Within DFT (r2SCAN), Ca4InSnN2 (Amm2) is found to have an energy above hull (E_hull) of 11 meV per atom, a cohesive energy of 3.82 eV atom⁻¹, a DOS at EF of 0.20 per eV per atom, a band-structure Sommerfeld coefficient γ_band of 3.76 mJ/(mol K²), a density ρ of 4.03 g/cm³ and a heat of formation with spin-orbit effects included of -0.871 eV atom⁻¹.
Sr3Au4Bi2 (C2/m) was studied in r2SCAN+rVV10, where its energy above hull (E_hull) equals 28 meV per atom, its cohesive energy equals 3.69 eV atom⁻¹, its DOS at EF equals 0.27 per eV per atom, its band-structure Sommerfeld coefficient γ_band equals 5.76 mJ/(mol K²), its density ρ equals 9.78 g/cm³ and its heat of formation with spin-orbit effects included equals -0.764 eV atom⁻¹.
Nb4Cr2Al3C3 (C2/c) was studied in DFT (r2SCAN), where its energy above hull (E_hull) equals 115 meV per atom, its cohesive energy equals 5.93 eV atom⁻¹, its DOS at EF equals 0.34 per eV per atom, its band-structure Sommerfeld coefficient γ_band equals 9.7 mJ/(mol K²) and its density ρ equals 6.04 g/cm³.
Within DFT (r2SCAN), Sc3Rh4Si4 (Immm) is found to have an energy above hull (E_hull) of 49 meV per atom, a cohesive energy of 5.86 eV atom⁻¹, a DOS at EF of 0.44 per eV per atom, a band-structure Sommerfeld coefficient γ_band of 11.3 mJ/(mol K²) and a density ρ of 6.40 g/cm³.
Within DFT (r2SCAN), NiPt2B (Pnma) is found to have an energy above hull (E_hull) of 41 meV per atom, a cohesive energy of 5.76 eV atom⁻¹, a DOS at EF of 0.58 per eV per atom, a band-structure Sommerfeld coefficient γ_band of 5.48 mJ/(mol K²), a density ρ of 15.61 g/cm³ and a heat of formation with spin-orbit effects included of -0.193 eV atom⁻¹.
Li6Ir2Ga (R-3m) was studied in DFT (r2SCAN), where its energy above hull (E_hull) equals 41 meV per atom, its cohesive energy equals 3.20 eV atom⁻¹, its DOS at EF equals 0.33 per eV per atom, its band-structure Sommerfeld coefficient γ_band equals 7.02 mJ/(mol K²), its density ρ equals 6.80 g/cm³ and its heat of formation with spin-orbit effects included equals -0.241 eV atom⁻¹.
Sc2RhPtAl4 (Amm2) was studied in DFT (r2SCAN), where its energy above hull (E_hull) equals 38 meV per atom, its cohesive energy equals 5.15 eV atom⁻¹, its DOS at EF equals 0.54 per eV per atom, its band-structure Sommerfeld coefficient γ_band equals 10.08 mJ/(mol K²), its density ρ equals 5.99 g/cm³ and its heat of formation with spin-orbit effects included equals -0.951 eV atom⁻¹.
Within DFT (r2SCAN), ScCuZn2 (Fm-3m) is found to have an energy above hull (E_hull) of 59 meV per atom, a cohesive energy of 2.99 eV atom⁻¹, a DOS at EF of 0.36 per eV per atom, a band-structure Sommerfeld coefficient γ_band of 3.40 mJ/(mol K²) and a density ρ of 6.67 g/cm³.
TaPt5 (C2/m) was studied in DFT (r2SCAN), where its energy above hull (E_hull) equals 8 meV per atom, its cohesive energy equals 6.63 eV atom⁻¹, its DOS at EF equals 0.53 per eV per atom, its band-structure Sommerfeld coefficient γ_band equals 7.56 mJ/(mol K²), its density ρ equals 20.62 g/cm³ and its heat of formation with spin-orbit effects included equals -0.546 eV atom⁻¹.
Within DFT (r2SCAN), PdSn (Pnma) is found to have an energy above hull (E_hull) of 0.0 meV per atom, a cohesive energy of 4.19 eV atom⁻¹, a DOS at EF of 0.25 per eV per atom, a band-structure Sommerfeld coefficient γ_band of 1.16 mJ/(mol K²), a density ρ of 9.60 g/cm³ and a heat of formation with spin-orbit effects included of -0.498 eV atom⁻¹.
Eu5Sn3S12 (Pmc21) was studied in DFT (r2SCAN), where its energy above hull (E_hull) equals 0.0 meV per atom, its cohesive energy equals 4.35 eV atom⁻¹, its DOS at EF equals 1.05 per eV per atom, its band-structure Sommerfeld coefficient γ_band equals 49.4 mJ/(mol K²), its density ρ equals 5.40 g/cm³ and its heat of formation with spin-orbit effects included equals -1.544 eV atom⁻¹. Measurements on it find a density of 5.2 g/cm³ (directly measured, not X-ray density).
CaY5Al3 (P63/mcm) was studied in DFT (r2SCAN), where its energy above hull (E_hull) equals 21 meV per atom, its cohesive energy equals 4.03 eV atom⁻¹, its DOS at EF equals 0.69 per eV per atom, its band-structure Sommerfeld coefficient γ_band equals 14.67 mJ/(mol K²) and its density ρ equals 3.88 g/cm³.
NiSn3 (P63/m) was studied in DFT (r2SCAN), where its energy above hull (E_hull) equals 169 meV per atom, its cohesive energy equals 3.54 eV atom⁻¹, its DOS at EF equals 0.35 per eV per atom, its band-structure Sommerfeld coefficient γ_band equals 3.28 mJ/(mol K²), its density ρ equals 7.90 g/cm³ and its heat of formation with spin-orbit effects included equals 0.069 eV atom⁻¹.
Hf4MnRu5 (P4/mmm) was studied in DFT (r2SCAN), where its energy above hull (E_hull) equals 20 meV per atom, its cohesive energy equals 6.71 eV atom⁻¹, its DOS at EF equals 0.38 per eV per atom, its band-structure Sommerfeld coefficient γ_band equals 9.0 mJ/(mol K²), its density ρ equals 12.99 g/cm³ and its heat of formation with spin-orbit effects included equals -0.704 eV atom⁻¹.
Within DFT (r2SCAN), Sc4Mg5Pd2 (P2/m) is found to have an energy above hull (E_hull) of 51 meV per atom, a cohesive energy of 3.31 eV atom⁻¹, a DOS at EF of 0.70 per eV per atom, a band-structure Sommerfeld coefficient γ_band of 18.1 mJ/(mol K²) and a density ρ of 3.51 g/cm³.
Within r2SCAN+rVV10, ScTe (Fm-3m) is found to have an energy above hull (E_hull) of 76 meV per atom, a cohesive energy of 4.65 eV atom⁻¹, a DOS at EF of 0.73 per eV per atom, a band-structure Sommerfeld coefficient γ_band of 3.42 mJ/(mol K²), a density ρ of 5.70 g/cm³ and a heat of formation with spin-orbit effects included of -1.277 eV atom⁻¹. As measured, ScTe (hexagonal, P63/mmc) has a density of 5.65 g/cm³ (298 K).
AgGa2Al (P3m1) was studied in DFT (r2SCAN), where its energy above hull (E_hull) equals 118 meV per atom, its cohesive energy equals 2.94 eV atom⁻¹, its DOS at EF equals 0.37 per eV per atom, its band-structure Sommerfeld coefficient γ_band equals 3.52 mJ/(mol K²) and its density ρ equals 6.56 g/cm³.
Ce3UO8 (R-3m) was studied in r2SCAN+U, where its energy above hull (E_hull) equals 3 meV per atom, its DOS at EF equals 0.44 per eV per atom, its band-structure Sommerfeld coefficient γ_band equals 12.5 mJ/(mol K²), its density ρ equals 8.02 g/cm³ and its Fermi-level density of states g(EF) in the presence of SOC equals 0.47 per eV per atom.
Within DFT (r2SCAN), IrPdB (Fdd2) is found to have an energy above hull (E_hull) of 0.0 meV per atom, a cohesive energy of 6.11 eV atom⁻¹, a DOS at EF of 0.41 per eV per atom, a band-structure Sommerfeld coefficient γ_band of 2.85 mJ/(mol K²), a density ρ of 13.83 g/cm³ and a heat of formation with spin-orbit effects included of -0.291 eV atom⁻¹.
Within r2SCAN+rVV10, Ba4PdTeI2 (P2/m) is found to have an energy above hull (E_hull) of 38 meV per atom, a cohesive energy of 3.80 eV atom⁻¹, a DOS at EF of 0.51 per eV per atom, a band-structure Sommerfeld coefficient γ_band of 9.68 mJ/(mol K²), a density ρ of 5.15 g/cm³ and a heat of formation with spin-orbit effects included of -1.450 eV atom⁻¹.
Sc6SnAs2Te3 (C2/m) was studied in DFT (r2SCAN), where its energy above hull (E_hull) equals 45 meV per atom, its cohesive energy equals 4.67 eV atom⁻¹, its DOS at EF equals 0.44 per eV per atom, its band-structure Sommerfeld coefficient γ_band equals 12.4 mJ/(mol K²), its density ρ equals 5.34 g/cm³ and its heat of formation with spin-orbit effects included equals -1.332 eV atom⁻¹.
Within DFT (r2SCAN), NiCuAl (Pnma) is found to have an energy above hull (E_hull) of 82 meV per atom, a cohesive energy of 4.42 eV atom⁻¹, a DOS at EF of 0.31 per eV per atom, a band-structure Sommerfeld coefficient γ_band of 2.19 mJ/(mol K²) and a density ρ of 7.03 g/cm³.
Cs12O3Cl5 (P-62m) was studied in r2SCAN+rVV10, where its energy above hull (E_hull) equals 32 meV per atom, its cohesive energy equals 2.91 eV atom⁻¹, its DOS at EF equals 0.10 per eV per atom, its band-structure Sommerfeld coefficient γ_band equals 4.6 mJ/(mol K²) and its density ρ equals 4.00 g/cm³.
Within DFT (r2SCAN), Dy4FeGa12 (Im-3m) is found to have an energy above hull (E_hull) of 5 meV per atom, a DOS at EF of 0.25 per eV per atom, a band-structure Sommerfeld coefficient γ_band of 10.0 mJ/(mol K²), a density ρ of 8.27 g/cm³ and a total magnetization excluding 4f moments of 1.89 μB per formula unit.
Within DFT (r2SCAN), TiPdIn (Cmcm) is found to have an energy above hull (E_hull) of 22 meV per atom, a cohesive energy of 4.21 eV atom⁻¹, a DOS at EF of 0.54 per eV per atom, a band-structure Sommerfeld coefficient γ_band of 3.81 mJ/(mol K²) and a density ρ of 8.55 g/cm³.
Within r2SCAN+rVV10, Tl2CrU2S6 (C2/m) is found to have an energy above hull (E_hull) of 99 meV per atom, a cohesive energy of 4.76 eV atom⁻¹, a DOS at EF of 0.26 per eV per atom, a band-structure Sommerfeld coefficient γ_band of 6.6 mJ/(mol K²), a density ρ of 6.47 g/cm³ and a heat of formation with spin-orbit effects included of -1.185 eV atom⁻¹.
TmCu2Si2 (I4/mmm) was studied in DFT (r2SCAN), where its energy above hull (E_hull) equals 0.0 meV per atom, its DOS at EF equals 0.21 per eV per atom, its band-structure Sommerfeld coefficient γ_band equals 2.45 mJ/(mol K²) and its density ρ equals 7.70 g/cm³.
Within DFT (r2SCAN), Zr3Co8Au (P3m1) is found to have an energy above hull (E_hull) of 52 meV per atom, a cohesive energy of 5.07 eV atom⁻¹, a DOS at EF of 1.02 per eV per atom, a band-structure Sommerfeld coefficient γ_band of 28.7 mJ/(mol K²), a density ρ of 9.51 g/cm³ and a heat of formation with spin-orbit effects included of -0.221 eV atom⁻¹.
YCo4In6 (C2) was studied in DFT (r2SCAN), where its energy above hull (E_hull) equals 86 meV per atom, its cohesive energy equals 3.51 eV atom⁻¹, its DOS at EF equals 0.35 per eV per atom, its band-structure Sommerfeld coefficient γ_band equals 9.0 mJ/(mol K²) and its density ρ equals 7.80 g/cm³.
Within DFT (r2SCAN), Sr2HfNbO6 (Fm-3m) is found to have an energy above hull (E_hull) of 57 meV per atom, a cohesive energy of 6.66 eV atom⁻¹, a DOS at EF of 0.23 per eV per atom, a band-structure Sommerfeld coefficient γ_band of 5.5 mJ/(mol K²), a density ρ of 6.65 g/cm³ and a heat of formation with spin-orbit effects included of -3.316 eV atom⁻¹.
Ba3Rh2IrO9 (R-3m) was studied in DFT (r2SCAN), where its energy above hull (E_hull) equals 17 meV per atom, its cohesive energy equals 5.15 eV atom⁻¹, its DOS at EF equals 0.41 per eV per atom, its band-structure Sommerfeld coefficient γ_band equals 14.4 mJ/(mol K²), its density ρ equals 7.59 g/cm³ and its heat of formation with spin-orbit effects included equals -1.851 eV atom⁻¹.
Within DFT (r2SCAN), Ca3Ce2UN6 (C2/m) is found to have an energy above hull (E_hull) of 7 meV per atom, a cohesive energy of 5.61 eV atom⁻¹, a DOS at EF of 0.58 per eV per atom, a band-structure Sommerfeld coefficient γ_band of 16.4 mJ/(mol K²), a density ρ of 6.39 g/cm³ and a heat of formation with spin-orbit effects included of -1.591 eV atom⁻¹.